Compound; Space group; Functional; Switching barrier upper bound [meV/atom]; Ideal switching field upper bound [MV/cm]; Non-polar reference's energy above the crystal [meV/atom]
NaSi2N3; Cmc2_1; r²SCAN; 351; 177; 351